Within r2SCAN with spin–orbit coupling, holes in La3O6Sc (space group R-3, #148) (remark: The holes are so heavy that they may hop rather than move in bands, which the calculation assumes) is found to have a Seebeck coefficient (1e+18 cm⁻³ doping, 900 K) of 863 μV/K, a Seebeck coefficient (1e+19 cm⁻³ doping, 900 K) of 665 μV/K, a Seebeck coefficient (1e+20 cm⁻³ doping, 900 K) of 466 μV/K and a Seebeck coefficient (1e+21 cm⁻³ doping, 900 K) of 269 μV/K.
Co3Na4O8Pa (space group C2/m, #12) was studied in r2SCAN+U, where its occupation n_2p per O atom equals 5.0 and its VBM-referenced center of mass of the occupied O 2p partial DOS equals -2.72 eV.